Simulation summary

Within r2SCAN, Ga2RhNi5 (Pbam, no. 55) is found to have a formation energy of -0.28 eV per atom. Within r2SCAN, AlZnCuNi (F-43m, no. 216) is found to have a formation energy of -0.33 eV per atom. Within r2SCAN, Sr4CdSnP2As2 (Pm) is found to have a formation energy of -1.00 eV per atom. Fe2Ge3 (R-3c) was studied in r2SCAN, where its formation energy equals 0.20 eV per atom. WTa2CO2 (Amm2, no. 38) was studied in r2SCAN, where its formation energy equals -1.00 eV per atom. Within r2SCAN, a disordered solid solution of CaCuRhSi2 (I4/mmm, no. 139) is found to have a formation energy of -0.70 eV per atom. ordered Mg0.25Zn0.75Te (I-42m, no. 121) was studied in r2SCAN+rVV10, where its formation energy equals -0.64 eV per atom. Within r2SCAN, Ni2CaPH (Cmcm, no. 63) is found to have a formation energy of -0.76 eV per atom.